Computed values

At the GGA-PBEsol level, SnPt₂Y [P6₃/mmc] shows a magnetic moment of 0.00 μB per formula unit.

According to GGA-PBE, AlTlCs₂F₆ [Fm3̄m] has a total moment μ_tot of 0.00 μB per formula unit.

At the HSE12s level, RhTi₃ [Fm3̄m] (remark: not the ground state; doubtful: the cells may be in different spin or electronic states, so their differences needn't come from the stated change) shows a magnetic moment of 3.13 μB/formula unit.

At the r2SCAN+U level, Sr2NiCoO5 [Ima2] (remark: the magnetic order is undecided) shows a net moment per formula unit of 1.00 μB.

According to r2SCAN+rVV10, RhBiSe [P2₁3] has a total magnetic moment of 0.00 μB per formula unit.

According to r²SCAN, Ir₅NiCo₄ [P2/c] has a net moment per formula unit of 8.57 μB.

According to r2SCAN+U, Mo₂Fe₂NiMgO₈ [C2/m] has a magnetic moment of 2.00 μB/formula unit.

At the r²SCAN level, sodium tetrasilicate [P1] shows a total moment μ_tot of 0.00 μB per formula unit.

According to HSE, MnGe₂O₅ [P1̄] (remark: not the ground state) has a magnetic moment of 5.00 μB per formula unit.

According to r2SCANh, cubic barium stannate [Pm3̄m] has a total magnetic moment per formula unit of 0.00 μB.

According to r²SCAN, PdZnF₆ [R3̄] has a magnetic moment per formula unit of 0.00 μB.

According to r²SCAN, TaZn [Pnma] has a net magnetic moment of 0.00 μB per formula unit.